{"formula": "tetragonal SrMgPdGe2(1 0 0) slab", "sg": "I-4m2", "case": "8.6 Å film", "xc": "DFT-HSE06", "computed bandgap energy [eV]": 0.00}
{"formula": "orthorhombic Mg2Rh2Ge", "sg": "Immm", "xc": "DFT-r2SCAN", "imaginary part of the dielectric constant due to interband transitions at 0.5 eV": 32, "imaginary part of the dielectric constant due to interband transitions at 0.75 eV": 10, "imaginary part of the dielectric constant due to interband transitions at 1 eV": 11, "imaginary part of the dielectric constant due to interband transitions at 1.25 eV": 11, "imaginary part of the dielectric constant due to interband transitions at 1.5 eV": 10, "imaginary part of the dielectric constant due to interband transitions at 2 eV": 9.8}
{"formula": "monoclinic CsRbH4P2", "sg": "Pm", "xc": "DFT (LDA)", "formation energy per atom [eV/atom]": -0.37}
{"formula": "vertical SnS2/GeS heterostructure of monolayers", "xc": "r2SCAN+rVV10", "areal binding energy [meV Å⁻²]": 15.4, "interlayer distance [angstrom]": 3.29, "interface dipole potential step [eV]": 0.0714}